Within PET-OMat-S (machine-learned potential), Si$_{5}$C$_{4}$Ge (space group Imm2, orthorhombic) is found to have a unit-cell volume of 241.6 Å³ and a number of atoms in the cell of 20.